Calculated properties

At the r2SCAN shifted to the HSE06 gap level, CdZnTiO4 in Cmcm shows a refractive index at 589 nm (along a) of 1.98, a refractive index at 589 nm (along b) of 2.05 and a refractive index at 589 nm (along c) of 2.07.
At the r2SCAN shifted to the HSE06 gap level, NaSbO2 in C2/c shows a refractive index at 589 nm (along b) of 2.00, a refractive index at 589 nm (at 24° from a) of 2.17 and a refractive index at 589 nm (at 62° from c) of 2.24.
According to r2SCAN+U+rVV10 shifted to the HSE06 gap, Mg4NiO4(OH)2 in P-3m1 has a refractive index at 589 nm (across c) of 1.73 and a refractive index at 589 nm (along c) of 1.75.
At the r2SCAN shifted to the HSE06 gap level, BaF4 in P21/m shows a refractive index at 589 nm (at 34° from c) of 1.51, a refractive index at 589 nm (at 3° from b) of 1.51 and a refractive index at 589 nm (at 36° from a) of 3.77.